{"formula": "C54 TiGe2", "sg": "Fddd", "xc": "PBEsol", "volume of the unit cell [Å³]": 371.7, "number of formula units Z": 8}
{"formula": "InGaO3", "sg": "Pm-3m", "xc": "SevenNet-l3i5 (machine-learned potential)", "volume of the unit cell (Z = 1) [Å³]": 57.24, "volume per atom [Å³]": 11.45}
{"formula": "Y5Si3Ge", "sg": "P6_3/mcm", "xc": "PBE", "volume of the unit cell (18 atoms) [Å³]": 421.7}
{"formula": "Nb2SnS", "sg": "Imm2", "xc": "PBE", "volume of the unit cell [Å³]": 150.8, "number of atoms in the cell": 8, "volume per atom [Å³]": 18.84}
{"formula": "cinnabar CdTe", "sg": "P3121", "xc": "AM05", "volume of the unit cell (Z = 3) [Å³]": 185.2, "volume per atom [Å³]": 30.87}
{"formula": "InGa2BAs4", "sg": "P3m1", "xc": "MACE-MPA-0 (machine-learned potential)", "volume of the unit cell [Å³]": 182.6, "number of atoms in the cell": 8}
{"formula": "Co2ZnSn4", "sg": "R-3m", "xc": "r2SCAN", "volume of the unit cell (hexagonal axes) [Å³]": 400.1, "number of formula units Z": 3}
{"formula": "MgZnTi2O6", "sg": "R3", "xc": "rigid-ion Morse (force field)", "volume of the unit cell (hexagonal axes, 30 atoms) [Å³]": 313.9, "volume per atom [Å³]": 10.46}
{"formula": "half-Heusler YPtSb", "xc": "PBEsol", "volume of the unit cell [Å³]": 278.2, "number of atoms in the cell": 12}
{"formula": "Pb4P2S5Te2", "sg": "R-3m", "xc": "rev-vdW-DF2", "volume of the unit cell (hexagonal axes, Z = 3) [Å³]": 982.1}
{"formula": "α-cristobalite SiO2", "xc": "rev-vdW-DF2", "volume of the unit cell (Z = 4) [Å³]": 162.4}
{"formula": "Ca2BrCl3", "sg": "Pm", "xc": "PBEsol", "volume of the unit cell [Å³]": 170.8, "number of formula units Z": 1}